{"compound": "LaPt5Si2", "space_group": "Immm, no. 71", "method": "r2SCAN meta-GGA", "ΔE_hull [meV/atom]": 67, "cohesive energy of the solid [eV atom⁻¹]": 6.19, "total DOS at the Fermi energy [per eV per atom]": 0.38, "Sommerfeld constant without mass enhancement [mJ/(mol K²)]": 7.28, "mass per unit volume [g/cm3]": 14.25, "ΔH_f (incl. SOC) [eV atom⁻¹]": -0.953}